According to LDA, Bi2Sb2SeTe5 (Pm) has a unit cell volume of 314.0 Å³ and a number of formula units Z of 1. At the SevenNet-0 (machine-learned potential) level, LaAgF4 (P-6m2, hexagonal) shows a cell volume V (Z = 1) of 82.72 Å³. According to PBEsol, KPo4Te3 (Pm-3m, cubic) has a volume of the unit cell of 275.9 Å³, a number of formula units Z of 1 and a volume per atom of 34.49 Å³. According to r²SCAN, Dy2Ge2O7 (Fd-3m) has a volume of the conventional unit cell of 972.4 Å³ and a number of atoms in the cell of 88. According to optPBE-vdW, ordered Cs0.5Na0.5MgAs (P4mm, tetragonal) has a unit cell volume (6 atoms) of 176.8 Å³ and a volume per atom of 29.47 Å³. At the PET-OMat-S (machine-learned potential) level, CrAl3Cd2S8 (R-3m, rhombohedral) shows a cell volume (hexagonal axes, Z = 3) of 831.5 Å³ and a volume per atom of 19.80 Å³. At the LDA level, NiCa2P (Amm2, orthorhombic) shows a unit-cell volume of 161.8 Å³ and a number of atoms in the cell of 8. At the revPBE+D3(BJ) level, rhombohedral Bi2Se3 shows a cell volume V (hexagonal axes, Z = 3) of 411.7 Å³. According to SevenNet-l3i5 (machine-learned potential), CuAlInO4 (R3m, rhombohedral) has a volume of the unit cell (hexagonal axes) of 242.5 Å³, a number of atoms in the cell of 21 and a volume per atom of 11.55 Å³. According to MEAM (force field), NiFe2Mn2 (Fmm2, orthorhombic) has a cell volume V (Z = 4) of 237.4 Å³. At the HISS+SOC level, In6P2AsSb3 (P3m1) shows a cell volume V of 360.3 Å³ and a number of atoms in the cell of 12. At the PET-MAD-S 1.6+D3(BJ) (machine-learned potential) level, MoSSe (P-3m1, trigonal) shows a unit-cell volume (12 atoms) of 230.2 Å³. According to PBEsol, Ti2AlN (P63/mmc) has a cell volume (8 atoms) of 102.9 Å³. According to r²SCAN, Y2CaO4 (Cmcm, orthorhombic) has a cell volume V of 394.7 Å³ and a number of formula units Z of 4. According to GFN1-xTB (tight binding), Bi3SbTe6 (R-3m) has a unit cell volume (hexagonal axes) of 1809 Å³, a number of formula units Z of 6 and a volume per atom of 30.16 Å³. At the r²SCAN level, Zr6RhBi2 (P-62m) shows a unit cell volume (9 atoms) of 203.1 Å³.